- CdNa4Ge2Se6 [C2]: DFT (r2SCAN) cell volume V 643.5 Å³, number of formula units Z 2
- GaInB3As5 [Cm]: MACE-MPA-0 (machine-learned potential) cell volume V 364.6 Å³, number of formula units Z 2, volume per atom 18.23 Å³
- RhTaO4 [Cmmm]: DFT (r2SCAN) cell volume V 133.8 Å³, number of atoms in the cell 12, volume per atom 11.15 Å³
- VHg2TlNa2K2S8 [P2]: r²SCAN+rVV10 cell volume V (Z = 1) 400.0 Å³